Computed values

| Formula | Symmetry | Case | Theory | Remark | Result |
|---|---|---|---|---|---|
| tetragonal SrZn2InGa | I4mm | neutral antisite Zn on the Sr sublattice (Zn_Sr), 25-atom cell | SOGGA | - | density of electronic states g(E) within roughly 0.4 eV on either side of the Fermi level 0.364 states/eV per atom |
| cubic NbPdCu4 | F-43m | neutral antisite Cu on the Pd sublattice (Cu_Pd), 24-atom cell | r²SCAN | - | density of electronic states g(E) within roughly 0.4 eV on either side of the Fermi level 0.517 states/eV per atom |
| ZrPd14In | P4/mmm | - | GGA-PBEsol | - | density of electronic states g(E) within roughly 0.4 eV on either side of the Fermi level 1.068 states/eV per atom |
| orthorhombic Sc4SnSiO4 | Cmmm | - | r²SCAN | - | density of electronic states g(E) within roughly 0.4 eV on either side of the Fermi level 0.172 states/eV per atom; maximum zone-centre phonon frequency ω_max of the modelled cell 710.3 cm⁻¹ |
| tetragonal Pt3AuPd2Cu6 | I4mm | -1.5% biaxial strain in the (100) plane | GGA-PBEsol | doubtful: the average over energy may be far from the value at the Fermi level itself, and can even change the other way | density of electronic states g(E) within roughly 0.4 eV on either side of the Fermi level 0.792 states/eV per atom |
| Pt5Si3 | Pbam | - | HSE | - | density of electronic states g(E) within roughly 0.4 eV on either side of the Fermi level 0.218 states/eV per atom |
| tetragonal SrMoFeP2 | I-4m2 | spins parallel | r²SCAN | - | density of electronic states g(E) within roughly 0.4 eV on either side of the Fermi level 0.438 states/eV per atom; spin polarisation of the electronic states near the Fermi level -13.49 %; largest atomic spin magnetic moment 2.393 Bohr magnetons |
| hexagonal Zr5Al4 | P63/mcm | - | r²SCAN | - | density of electronic states g(E) within roughly 0.4 eV on either side of the Fermi level 0.785 states/eV per atom |
| HfTa2AlC2 | P63/mmc | N substituting for C, 1 in 16 | r²SCAN | - | density of electronic states g(E) within roughly 0.4 eV on either side of the Fermi level 0.264 states/eV per atom |
| WCr10 | C2/m | +1% biaxial strain in the (010) plane | r²SCAN | - | density of electronic states g(E) within roughly 0.4 eV on either side of the Fermi level 0.672 states/eV per atom; strain energy per atom 4.456 meV atom⁻¹; mean biaxial stress (tension positive) 5.837 GPa |
| orthorhombic Cu2CdGeS4 | Ama2 | - | GGA-PBEsol | - | density of electronic states g(E) within roughly 0.4 eV on either side of the Fermi level 0.363 states/eV per atom |
| La6Sb3Se2S | C2/m | - | r²SCAN | - | density of electronic states g(E) within roughly 0.4 eV on either side of the Fermi level 0.452 states/eV per atom |
| tetragonal LaYInGa | P4mm | - | GGA-PBEsol | - | density of electronic states g(E) within roughly 0.4 eV on either side of the Fermi level 0.621 states/eV per atom |
| tetragonal HfZr2Ni3 | P4/mmm | - | HSEsol | - | density of electronic states g(E) within roughly 0.4 eV on either side of the Fermi level 0.762 states/eV per atom |
| Nb6PtAl | Pm-3 | Sn substituting for Al, 1 in 4 | HSE03 | - | density of electronic states g(E) within roughly 0.4 eV on either side of the Fermi level 0.995 states/eV per atom |
| monoclinic AlGa3Sn4Te4 | Pm | - | r2SCAN+rVV10 | - | density of electronic states g(E) within roughly 0.4 eV on either side of the Fermi level 0.091 states/eV per atom |
| infinite-layer SrCuO2 | - | H-on-O substitution (H_O), 1 in 16 | GGA-PBEsol | - | density of electronic states g(E) within roughly 0.4 eV on either side of the Fermi level 0.177 states/eV per atom |
| monoclinic Zr3NbSi4C8 | Pm | - | HISS | - | density of electronic states g(E) within roughly 0.4 eV on either side of the Fermi level 0.171 states/eV per atom |
| tetragonal Ca4Cu4Sb3As | I4mm | - | HSE | - | density of electronic states g(E) within roughly 0.4 eV on either side of the Fermi level 0.046 states/eV per atom; excess enthalpy over a mechanical mixture of P4/nmm CaCuAs and P4/nmm CaCuSb 8.743 meV atom⁻¹ |
| orthorhombic Sr2Zn7Al | C222 | Na-on-Sr substitution (Na_Sr), 1 in 6 | HSE03 | - | density of electronic states g(E) within roughly 0.4 eV on either side of the Fermi level 0.420 states/eV per atom |
| tetragonal Cr2Pd9Sb | P4/mmm | neutral antisite Sb on the Pd sublattice (Sb_Pd) (site 1 of 4), 24-atom cell | HSE | - | density of electronic states g(E) within roughly 0.4 eV on either side of the Fermi level 0.460 states/eV per atom; spin polarisation of the electronic states near the Fermi level 22.10 %; largest atomic spin magnetic moment 3.639 Bohr magnetons |
| hexagonal Fe6CSi2 | P-62m | - | HSE | - | density of electronic states g(E) within roughly 0.4 eV on either side of the Fermi level 0.270 states/eV per atom; spin polarisation of the electronic states near the Fermi level 7.67 %; largest atomic spin magnetic moment 2.730 Bohr magnetons |
| orthorhombic Ag6Cu5Al | Amm2 | neutral missing Cu atom (v_Cu) (next to 4 Ag, 2 Al and 6 Cu), 36-atom cell | r2SCAN+D4 | - | density of electronic states g(E) within roughly 0.4 eV on either side of the Fermi level 0.300 states/eV per atom |
| rhombohedral Sc2SbS | R-3m | - | vdW-DF2 | - | density of electronic states g(E) within roughly 0.4 eV on either side of the Fermi level 0.500 states/eV per atom |
| monoclinic Sb8Te3 | C2/m | - | r2SCAN+rVV10 | - | density of electronic states g(E) within roughly 0.4 eV on either side of the Fermi level 0.159 states/eV per atom |
| monoclinic Zr2C | C2/m | - | r2SCAN-L | - | density of electronic states g(E) within roughly 0.4 eV on either side of the Fermi level 0.593 states/eV per atom |
| monoclinic La4Ga2Pb3Ge3 | C2 | - | HSE | - | density of electronic states g(E) within roughly 0.4 eV on either side of the Fermi level 0.387 states/eV per atom |
| orthorhombic Hf2AlO5 | Cmcm | on the lattice of Ti2AlO5 | DFT-LDA | - | density of electronic states g(E) within roughly 0.4 eV on either side of the Fermi level 0.143 states/eV per atom |
| cubic Y6InBiO2 | Fm-3m | - | SCAN | - | density of electronic states g(E) within roughly 0.4 eV on either side of the Fermi level 0.829 states/eV per atom |
| orthorhombic Mg5Sc3 | Cmmm | - | TPSS | - | density of electronic states g(E) within roughly 0.4 eV on either side of the Fermi level 0.873 states/eV per atom |
| tetragonal FeNiGa2 | P4/mmm | - | DFT-LDA | - | density of electronic states g(E) within roughly 0.4 eV on either side of the Fermi level 0.588 states/eV per atom |
| Fe2Pd9Bi | I4/mmm | - | GGA-PBEsol | not the ground state | density of electronic states g(E) within roughly 0.4 eV on either side of the Fermi level 0.907 states/eV per atom; spin polarisation of the electronic states near the Fermi level -46.44 %; largest atomic spin magnetic moment 3.393 Bohr magnetons |